| crystal | space group | method | result |
|---|---|---|---|
| Cs2CuNi3F12 | R-3m | r2SCAN+U | size of the Ni NMR quadrupolar coupling CQ 8.06 MHz; highest zero-field quadrupole resonance frequency of the Ni nuclei 4.03 MHz |
| C7H8ClNOZn | P212121 | r2SCAN+rVV10 | size of the Zn NMR quadrupolar coupling CQ 15.1 MHz; highest zero-field quadrupole resonance frequency of the Zn nuclei 4.09 MHz; oxygen electric field gradient (Vzz) 15.6 ×10²¹ V/m²; electric field gradient asymmetry η at the oxygen nucleus 0.65; size of the O NMR quadrupolar coupling CQ 9.67 MHz; highest zero-field quadrupole resonance frequency of the O nuclei 2.71 MHz |
| NiCuZn2 | Pmmn | r²SCAN | size of the Cu NMR quadrupolar coupling CQ 6.73 MHz; highest zero-field quadrupole resonance frequency of the Cu nuclei 3.74 MHz; zinc electric field gradient (Vzz) 0.98 ×10²¹ V/m²; electric field gradient asymmetry η at the zinc nucleus 0.34; size of the Zn NMR quadrupolar coupling CQ 2.90 MHz; highest zero-field quadrupole resonance frequency of the Zn nuclei 0.851 MHz |
| Cs2Cu2ZrSe4 | C222 | r2SCAN+rVV10 | size of the Zr NMR quadrupolar coupling CQ 19.5 MHz; highest zero-field quadrupole resonance frequency of the Zr nuclei 5.84 MHz; selenium electric field gradient (Vzz) 12.2 ×10²¹ V/m²; electric field gradient asymmetry η at the selenium nucleus 0.68 |
| LaRu4Ge6 | I-42m | r²SCAN | size of the Ru NMR quadrupolar coupling CQ 57.4 MHz; highest zero-field quadrupole resonance frequency of the Ru nuclei 15.5 MHz |
| Ca2Pd2As | Immm | r²SCAN | size of the As NMR quadrupolar coupling CQ 56.8 MHz; highest zero-field quadrupole resonance frequency of the As nuclei 29.7 MHz |
| Na2LaScTe4 | P2/m | r2SCAN+rVV10 | size of the Sc NMR quadrupolar coupling CQ 2.49 MHz; highest zero-field quadrupole resonance frequency of the Sc nuclei 0.486 MHz |
| ScAm(BO3)2 | R-3 | r²SCAN | size of the B NMR quadrupolar coupling CQ 2.67 MHz; highest zero-field quadrupole resonance frequency of the B nuclei 1.33 MHz; oxygen electric field gradient (Vzz) -5.47 ×10²¹ V/m²; electric field gradient asymmetry η at the oxygen nucleus 0.84; size of the O NMR quadrupolar coupling CQ 3.39 MHz; highest zero-field quadrupole resonance frequency of the O nuclei 0.919 MHz |
| EuMg5Bi2Sb2 | P-3m1 | r2SCAN+rVV10 | size of the Bi NMR quadrupolar coupling CQ 94.9 MHz; highest zero-field quadrupole resonance frequency of the Bi nuclei 15.8 MHz; antimony electric field gradient (Vzz) 0.80 ×10²¹ V/m²; electric field gradient asymmetry η at the antimony nucleus 0.00; size of the Sb NMR quadrupolar coupling CQ 10.6 MHz; highest zero-field quadrupole resonance frequency of the Sb nuclei 3.17 MHz |
| Pt9In2Ga | P4/mmm | r²SCAN | size of the Ga NMR quadrupolar coupling CQ 3.27 MHz; highest zero-field quadrupole resonance frequency of the Ga nuclei 1.63 MHz |
| HgIn4I2Cl2 | C2/m | r2SCAN+rVV10 | size of the Cl NMR quadrupolar coupling CQ 6.72 MHz; highest zero-field quadrupole resonance frequency of the Cl nuclei 3.38 MHz |
| Y4MgCo | F-43m | r²SCAN | size of the Co NMR quadrupolar coupling CQ 54.5 MHz; highest zero-field quadrupole resonance frequency of the Co nuclei 11.7 MHz |
| PbBiInCl6 | P-31c | r2SCAN+rVV10 | size of the Cl NMR quadrupolar coupling CQ 15.6 MHz; highest zero-field quadrupole resonance frequency of the Cl nuclei 8.77 MHz |
| Al3O3N | R-3m | r²SCAN | size of the N NMR quadrupolar coupling CQ 0.709 MHz; highest zero-field quadrupole resonance frequency of the N nuclei 0.531 MHz |
| Sr2LaPd2 | P4/mbm | r²SCAN | size of the La NMR quadrupolar coupling CQ 41.1 MHz; highest zero-field quadrupole resonance frequency of the La nuclei 8.82 MHz; palladium electric field gradient (Vzz) -8.81 ×10²¹ V/m²; electric field gradient asymmetry η at the palladium nucleus 0.97; size of the Pd NMR quadrupolar coupling CQ 141 MHz; highest zero-field quadrupole resonance frequency of the Pd nuclei 37.4 MHz |
| ScZnIn | Imm2 | r²SCAN | size of the In NMR quadrupolar coupling CQ 219 MHz; highest zero-field quadrupole resonance frequency of the In nuclei 36.5 MHz |